Calculated properties

* monoclinic AuRbBr2Cl in C2/m, no. 12: r²SCAN+rVV10 energy above the ground-state hull 0.0 meV/atom, E_coh 2.85 eV per atom, density 5.15 g/cm³, SOC-corrected formation energy -1.060 eV per atom
* orthorhombic Fe14CrGe in Cmmm, no. 65: r²SCAN local magnetic moment on Cr -2.83 μ_B, local magnetic moment on Ge -0.09 μ_B
* tetragonal Pd14NbTi in P4/mmm, no. 123: r²SCAN hyperbolic spectral bandwidth Δ(ħω) 0.00 eV, mean interband ε″ (800–2500 nm) 44
* orthorhombic AuTi2B2 in Cmmm, no. 65: r²SCAN electronic density of states N(EF) with SO coupling 0.35 per eV per atom
* rhombohedral HfSn2SiO6 in R3, no. 146, neutral Hf monovacancy, 40-atom host supercell: DD-r²SCANH (remark: doubtful: the moment doesn't fit the electron count, so bands are partly filled on this k-mesh) calculated max. energy gap near EF 2.632 eV, calculated energy gap between occupied and unoccupied states 0.000 eV, total spin moment per cell 0.750 μ_B, maximum local spin moment 0.186 μ_B
* monoclinic C10H12ClNO3 in P2_1, no. 4: r²SCAN+rVV10 NN H–O separation 0.98 Å, NN C–H separation 1.08 Å, NN C–N separation 1.32 Å, nearest-neighbour C–C distance 1.38 Å, NN C–O separation 1.41 Å, NN C–Cl separation 1.74 Å
* triclinic IrN2Cl4 in P-1, no. 2: HSE max abs(m) in Ir atomic spheres 0.49 μ_B, max abs(m) in Cl atomic spheres 0.17 μ_B
* K2EuF6 in Immm, 151Eu Mössbauer spectrum: r²SCAN Eu isomer shift relative to EuF3 8.8 mm/s